DFT results

formula & space group & functional & energy of formation [eV per atom] \\
\hline
FrTlIBr & P2/m & HSE06 & -1.31 \\
monoclinic RaYbAgS$_3$ & C2/m, no. 12 & r²SCAN & -1.68 \\